First-principles data

When Ba3Zr2Te7 (I4/mmm) is calculated with MACE-MPA-0 (machine-learned potential), the conventional cell volume is 899.0 Å³, the number of formula units Z is 2 and the volume per atom is 37.46 Å³.
We ran r2SCAN meta-GGA on Sn2Si3 (R-3m, #166) and found that its conventional cell volume (hexagonal axes) is 771.9 Å³, its number of formula units Z is 6 and its volume per atom is 25.73 Å³.